Computed values

GdZrO4 (P1) was studied in r²SCAN, where its ΔH_f equals -3.4 eV atom⁻¹. Within r²SCAN, a Fe substitutional on Al (next to 6 Al, 3 Co, 4 Rh and 1 Ru) in Al5Co2Rh2Ru (Cm) (sublattice concentration 1/15) is found to have a substitutional energy of 1.5 eV. Sc3Al5 (Cmcm) was studied in r²SCAN, where its reflectance at 450 nm equals 49 %, its reflectance at 550 nm equals 54 %, its reflectance at 633 nm equals 55 % and its reflectance at 650 nm equals 55 %. Within r²SCAN+rVV10, Rb3Ce3InSe8 (R-3m) is found to have a site-projected magnetic moment of Ce of 0.73 Bohr magnetons. bismuth phosphate (I41/amd) was studied in r²SCAN shifted to the HSE06 gap + SOC, where its RI (long-wavelength limit) equals 2.00, its electronic part of the relative permittivity (ε_el) equals 3.99, its index of refraction at 589 nm equals 2.05, its birefringence in the long-wavelength limit equals 0.119, its birefringence at 589 nm equals 0.125 and its Abbe value equals 28. Within r²SCAN+U, a neutral vacant Ba site in CoBaP2O7 (P-1) (Ba-rich) is found to have a net moment change of 2 Bohr magnetons. A Li substitutional on Sr in Bi2Sr2O2Se3 (C2/m) (at the chemical potential limit most favorable to the defect) was studied in r²SCAN with HSE06 band edges, where its defect formation energy at the valence band maximum (q = 0) equals 0.87 eV and its defect formation energy at the valence band maximum (q = -1) equals 0.88 eV. Within HSE, AlB3P2As2 (P3m1) (-1% biaxial strain in the (0001) plane) is found to have a softest optical mode frequency at q = 0 (negative if unstable) of 70.77 cm^-1. Within r²SCAN+U, VIn3F6 (Pnnm) is found to have an average volume of indium atoms by Bader partitioning of 28.7 Å³, an average volume of vanadium atoms by Bader partitioning of 7.8 Å³ and an average volume of fluorine atoms by Bader partitioning of 14.8 Å³. Al in place of Si at the interface of NiSi(212) on Si(001) (1.69×10¹⁴ per cm²) was studied in r²SCAN (remark: a nearly equal site gives another shift; the contact is strongly strained; an idealized interface; this method failed its lab check), where its relative energy when substituting for Si in the bulk-like region of Si (main interface site = 0) equals 1.53 eV, its ΔE (substituting for Si in Si atomic layer 7, with respect to the main interfacial site) equals 1.49 eV, its substitutional impurity energy in the third atomic plane of silicon, referenced to the principal interface site equals 0.99 eV, its energy with respect to the main interfacial site when replacing Si in the first atomic layer of silicon equals 0.29 eV, its ΔE (substituting for Si in NiSi atomic layer 2, relative to the main interface site) equals 0.00 eV and its energy relative to the main interface site (Si site, third atomic layer of NiSi) equals 0.06 eV. Within r²SCAN, InRhPt2 (I-4m2) is found to have a partial DOS of Pt 5d states at E_F per eV and Pt atom of 0.96, a partial DOS of Rh 4d states at E_F per eV and Rh atom of 1.67, a partial DOS of In 5s states at E_F per eV and In atom of 0.052 and a partial DOS of In 5p states at E_F per eV and In atom of 0.20. Ca2AgBiS4 (Fmm2) was studied in r²SCAN (remark: signs depend on the cell's orientation), where its r51^el equals 5.34 pm/V, its r33^el equals -1.18 pm/V, its r13^el equals 4.89 pm/V, its r23^el equals 0.72 pm/V and its r42^el equals 0.64 pm/V.